Computed values

rock-salt RbBr (Fm-3m); vdW-DF2; TO phonon at Γ 90.2 cm⁻¹ [measured: zone-centre TO phonon 90 cm⁻¹ (far-infrared spectroscopy)]
matlockite-type bismuth oxyiodide; DFT-r2SCAN (remark: the highest polar mode's); TO phonon at Γ 450 cm⁻¹